{"compound": "C10H10F6IN2P", "space_group": "C2/m", "method": "LDA", "remark": "doubtful: it includes the strain energy of another functional's geometry", "energy of formation [eV per atom]": -0.75}